DFT results

Q: What does the study of a defect (r2SCAN+rVV10, against HSE06's band edges) give for N on O's site in LaAgOS (space group P4/nmm)?
A: The defect formation enthalpy at mid-gap EF under the growth conditions most favourable to the defect is 3.05 eV.

Task: estimate the DFT (r2SCAN) result for tetragonal Ti2TaPb (space group P4/mmm, #123).
Answer: L* value 76, CIELAB a* (+ red, − green) 0.00, color parameter b* -3 and CIE 1976 a,b chroma 3